| Compound | Space group | Theory | C$_{abs}$/V of a small sphere in water (400–700 nm) [μm²/μm³] | C$_{abs}$/V of a small sphere in water (700–1350 nm) [μm²/μm³] |
|---|---|---|---|---|
| TlBi$_{2}$ | P6/mmm | r2SCAN+rVV10 | 14 | 3.1 |
| Ba$_{3}$Ga$_{2}$Si$_{2}$ | Immm | r2SCAN | 12 | 4.7 |
| Ca$_{5}$Au$_{3}$ | I4/mcm | r2SCAN | 57 | 4.9 |
| CaPtZn | Cmcm | r2SCAN | 26 | 4.5 |
| Ta$_{6}$W$_{5}$Ir | Immm | r2SCAN | 12 | 4.3 |
| GdMg | P4/mmm | r2SCAN | 18 | 7.4 |
| CaY$_{2}$Ga$_{2}$ | P4/mbm | r2SCAN | 28 | 5.3 |
| β-LaYbS$_{3}$ | - | r2SCAN | 3.1 | 3.6 |